1. Li3NpSn2S6 (space group C2/m): DFT (r2SCAN) DOS(E_F) (with SOC) 0.32 per eV per atom